DFT results

[r²SCAN] V5Zr5Si6 [Amm2]: energy above the hull (EAH) = 90 meV atom⁻¹, cohesive energy of the solid = 5.73 eV atom⁻¹, total DOS at the Fermi energy = 0.56 per eV per atom, unrenormalized Sommerfeld coefficient γ_0 = 21.3 mJ/(mol K²), density = 5.73 g cm⁻³
[r²SCAN] La4Ni3Ir [Pmm2]: energy above the hull (EAH) = 22 meV atom⁻¹, cohesive energy of the solid = 5.01 eV atom⁻¹, total DOS at the Fermi energy = 0.71 per eV per atom, unrenormalized Sommerfeld coefficient γ_0 = 13.36 mJ/(mol K²), density = 8.30 g cm⁻³, formation enthalpy with spin-orbit coupling = -0.398 eV atom⁻¹
[r²SCAN] Ga8Zn3Sr3 [Immm]: energy above the hull (EAH) = 81 meV atom⁻¹, cohesive energy of the solid = 2.70 eV atom⁻¹, total DOS at the Fermi energy = 0.24 per eV per atom, unrenormalized Sommerfeld coefficient γ_0 = 7.8 mJ/(mol K²), density = 5.90 g cm⁻³
[r²SCAN] Sn2Zn2CaBa [P-3m1]: energy above the hull (EAH) = 5 meV atom⁻¹, cohesive energy of the solid = 2.87 eV atom⁻¹, total DOS at the Fermi energy = 0.10 per eV per atom, unrenormalized Sommerfeld coefficient γ_0 = 1.38 mJ/(mol K²), density = 5.41 g cm⁻³, formation enthalpy with spin-orbit coupling = -0.609 eV atom⁻¹
[r²SCAN] Ga2Zn7Ag3 [P2/m]: energy above the hull (EAH) = 97 meV atom⁻¹, cohesive energy of the solid = 1.99 eV atom⁻¹, total DOS at the Fermi energy = 0.24 per eV per atom, unrenormalized Sommerfeld coefficient γ_0 = 6.7 mJ/(mol K²), density = 7.95 g cm⁻³
[r²SCAN] BiGaAg2 [R-3m]: energy above the hull (EAH) = 152 meV atom⁻¹, cohesive energy of the solid = 2.58 eV atom⁻¹, total DOS at the Fermi energy = 0.35 per eV per atom, unrenormalized Sommerfeld coefficient γ_0 = 3.36 mJ/(mol K²), density = 9.47 g cm⁻³, formation enthalpy with spin-orbit coupling = 0.143 eV atom⁻¹
[r²SCAN] La2Ir5Zn5 [Pmmm]: energy above the hull (EAH) = 26 meV atom⁻¹, cohesive energy of the solid = 4.77 eV atom⁻¹, total DOS at the Fermi energy = 0.57 per eV per atom, unrenormalized Sommerfeld coefficient γ_0 = 16.2 mJ/(mol K²), density = 12.51 g cm⁻³, formation enthalpy with spin-orbit coupling = -0.532 eV atom⁻¹
[r²SCAN] Pu2AsO2 [P-3m1]: energy above the hull (EAH) = 5 meV atom⁻¹, cohesive energy of the solid = 5.72 eV atom⁻¹, total DOS at the Fermi energy = 0.84 per eV per atom, unrenormalized Sommerfeld coefficient γ_0 = 9.95 mJ/(mol K²), density = 10.9 g cm⁻³, formation enthalpy with spin-orbit coupling = -2.715 eV atom⁻¹
[r²SCAN] SnY4SeS2 [P2/m]: energy above the hull (EAH) = 50 meV atom⁻¹, cohesive energy of the solid = 5.36 eV atom⁻¹, total DOS at the Fermi energy = 0.34 per eV per atom, unrenormalized Sommerfeld coefficient γ_0 = 6.32 mJ/(mol K²), density = 5.32 g cm⁻³, formation enthalpy with spin-orbit coupling = -1.841 eV atom⁻¹
[r²SCAN] PdNiMg2 [P4/mmm]: energy above the hull (EAH) = 44 meV atom⁻¹, cohesive energy of the solid = 3.44 eV atom⁻¹, total DOS at the Fermi energy = 0.34 per eV per atom, unrenormalized Sommerfeld coefficient γ_0 = 3.16 mJ/(mol K²), density = 6.02 g cm⁻³
[r²SCAN] ZrSc [Cmcm]: energy above the hull (EAH) = 9 meV atom⁻¹, cohesive energy of the solid = 4.86 eV atom⁻¹, total DOS at the Fermi energy = 0.91 per eV per atom, unrenormalized Sommerfeld coefficient γ_0 = 4.30 mJ/(mol K²), density = 4.75 g cm⁻³
[r²SCAN] BiInAu4 [F-43m]: energy above the hull (EAH) = 88 meV atom⁻¹, cohesive energy of the solid = 3.08 eV atom⁻¹, total DOS at the Fermi energy = 0.32 per eV per atom, unrenormalized Sommerfeld coefficient γ_0 = 4.62 mJ/(mol K²), density = 14.7 g cm⁻³
[r2SCAN+rVV10] Pu3CdRb4S8 [R-3m]: energy above the hull (EAH) = 3 meV atom⁻¹, cohesive energy of the solid = 4.24 eV atom⁻¹, total DOS at the Fermi energy = 0.57 per eV per atom, unrenormalized Sommerfeld coefficient γ_0 = 21.4 mJ/(mol K²), density = 5.45 g cm⁻³, formation enthalpy with spin-orbit coupling = -1.707 eV atom⁻¹
[r²SCAN] Ba2PtZn3Sn4 [P-4m2]: energy above the hull (EAH) = 65 meV atom⁻¹, cohesive energy of the solid = 3.25 eV atom⁻¹, total DOS at the Fermi energy = 0.40 per eV per atom, unrenormalized Sommerfeld coefficient γ_0 = 9.5 mJ/(mol K²), density = 7.49 g cm⁻³, formation enthalpy with spin-orbit coupling = -0.521 eV atom⁻¹
[r²SCAN] SnIn5Mg6 [Immm]: energy above the hull (EAH) = 31 meV atom⁻¹, cohesive energy of the solid = 2.26 eV atom⁻¹, total DOS at the Fermi energy = 0.37 per eV per atom, unrenormalized Sommerfeld coefficient γ_0 = 10.3 mJ/(mol K²), density = 5.09 g cm⁻³, formation enthalpy with spin-orbit coupling = -0.131 eV atom⁻¹
[r²SCAN] W2SiP [P4mm]: energy above the hull (EAH) = 83 meV atom⁻¹, cohesive energy of the solid = 6.25 eV atom⁻¹, total DOS at the Fermi energy = 0.27 per eV per atom, unrenormalized Sommerfeld coefficient γ_0 = 2.60 mJ/(mol K²), density = 12.76 g cm⁻³, formation enthalpy with spin-orbit coupling = -0.226 eV atom⁻¹
[r²SCAN] TiCu2 [Cmcm]: energy above the hull (EAH) = 0.0 meV atom⁻¹, cohesive energy of the solid = 4.29 eV atom⁻¹, total DOS at the Fermi energy = 0.30 per eV per atom, unrenormalized Sommerfeld coefficient γ_0 = 2.10 mJ/(mol K²), density = 7.39 g cm⁻³
[r²SCAN] La3AuC [C2/m]: energy above the hull (EAH) = 40 meV atom⁻¹, cohesive energy of the solid = 5.03 eV atom⁻¹, total DOS at the Fermi energy = 0.53 per eV per atom, unrenormalized Sommerfeld coefficient γ_0 = 6.30 mJ/(mol K²), density = 7.58 g cm⁻³, formation enthalpy with spin-orbit coupling = -0.472 eV atom⁻¹
[r²SCAN] ScRhPtAl [F-43m]: energy above the hull (EAH) = 96 meV atom⁻¹, cohesive energy of the solid = 5.83 eV atom⁻¹, total DOS at the Fermi energy = 0.69 per eV per atom, unrenormalized Sommerfeld coefficient γ_0 = 6.48 mJ/(mol K²), density = 9.99 g cm⁻³, formation enthalpy with spin-orbit coupling = -1.135 eV atom⁻¹
[r²SCAN] Ru5CrSc6 [Cmmm]: energy above the hull (EAH) = 16 meV atom⁻¹, cohesive energy of the solid = 5.43 eV atom⁻¹, total DOS at the Fermi energy = 0.51 per eV per atom, unrenormalized Sommerfeld coefficient γ_0 = 14.4 mJ/(mol K²), density = 6.86 g cm⁻³
[r²SCAN] Au3Mn [P6_3/mmc]: energy above the hull (EAH) = 22 meV atom⁻¹, cohesive energy of the solid = 3.59 eV atom⁻¹, total DOS at the Fermi energy = 0.36 per eV per atom, unrenormalized Sommerfeld coefficient γ_0 = 3.40 mJ/(mol K²), density = 15.74 g cm⁻³, formation enthalpy with spin-orbit coupling = -0.227 eV atom⁻¹
[r²SCAN] NiSr4Ba [C2/c]: energy above the hull (EAH) = 50 meV atom⁻¹, cohesive energy of the solid = 2.28 eV atom⁻¹, total DOS at the Fermi energy = 0.80 per eV per atom, unrenormalized Sommerfeld coefficient γ_0 = 11.28 mJ/(mol K²), density = 3.14 g cm⁻³
[r²SCAN] PuCeN2 [R-3m]: energy above the hull (EAH) = 0.0 meV atom⁻¹, cohesive energy of the solid = 5.85 eV atom⁻¹, total DOS at the Fermi energy = 0.43 per eV per atom, unrenormalized Sommerfeld coefficient γ_0 = 4.08 mJ/(mol K²), density = 10.89 g cm⁻³, formation enthalpy with spin-orbit coupling = -1.657 eV atom⁻¹
[r²SCAN] Ni10CaSr [Pmmm]: energy above the hull (EAH) = 22 meV atom⁻¹, cohesive energy of the solid = 4.23 eV atom⁻¹, total DOS at the Fermi energy = 0.89 per eV per atom, unrenormalized Sommerfeld coefficient γ_0 = 25.2 mJ/(mol K²), density = 7.18 g cm⁻³
[r²SCAN] TaHfN2 [Pbcm]: energy above the hull (EAH) = 102 meV atom⁻¹, cohesive energy of the solid = 7.51 eV atom⁻¹, total DOS at the Fermi energy = 0.28 per eV per atom, unrenormalized Sommerfeld coefficient γ_0 = 2.64 mJ/(mol K²), density = 14.53 g cm⁻³, formation enthalpy with spin-orbit coupling = -1.530 eV atom⁻¹
[r²SCAN] Bi2VZr6 [P-62m]: energy above the hull (EAH) = 0.0 meV atom⁻¹, cohesive energy of the solid = 5.11 eV atom⁻¹, total DOS at the Fermi energy = 0.70 per eV per atom, unrenormalized Sommerfeld coefficient γ_0 = 14.94 mJ/(mol K²), density = 8.21 g cm⁻³, formation enthalpy with spin-orbit coupling = -0.275 eV atom⁻¹
[r²SCAN] ZnAgY [C2/m]: energy above the hull (EAH) = 32 meV atom⁻¹, cohesive energy of the solid = 3.17 eV atom⁻¹, total DOS at the Fermi energy = 0.65 per eV per atom, unrenormalized Sommerfeld coefficient γ_0 = 4.59 mJ/(mol K²), density = 6.97 g cm⁻³
[r²SCAN] Zn4Ag4Sc3 [Immm]: energy above the hull (EAH) = 74 meV atom⁻¹, cohesive energy of the solid = 2.92 eV atom⁻¹, total DOS at the Fermi energy = 0.57 per eV per atom, unrenormalized Sommerfeld coefficient γ_0 = 14.7 mJ/(mol K²), density = 7.04 g cm⁻³
[r²SCAN] Ga10FeLa2 [I4/mmm]: energy above the hull (EAH) = 0.0 meV atom⁻¹, cohesive energy of the solid = 3.61 eV atom⁻¹, total DOS at the Fermi energy = 0.24 per eV per atom, unrenormalized Sommerfeld coefficient γ_0 = 7.3 mJ/(mol K²), density = 6.83 g cm⁻³
[r²SCAN] Rh2Ni15La2 [R-3m]: energy above the hull (EAH) = 46 meV atom⁻¹, cohesive energy of the solid = 4.80 eV atom⁻¹, total DOS at the Fermi energy = 0.96 per eV per atom, unrenormalized Sommerfeld coefficient γ_0 = 42.9 mJ/(mol K²), density = 9.08 g cm⁻³
[r²SCAN] Cr2V2Ti [Cmcm]: energy above the hull (EAH) = 65 meV atom⁻¹, cohesive energy of the solid = 4.15 eV atom⁻¹, total DOS at the Fermi energy = 0.99 per eV per atom, unrenormalized Sommerfeld coefficient γ_0 = 11.70 mJ/(mol K²), density = 6.12 g cm⁻³
[r²SCAN] Y8BSe3S4 [R-3m]: energy above the hull (EAH) = 22 meV atom⁻¹, cohesive energy of the solid = 5.66 eV atom⁻¹, total DOS at the Fermi energy = 0.27 per eV per atom, unrenormalized Sommerfeld coefficient γ_0 = 10.1 mJ/(mol K²), density = 5.09 g cm⁻³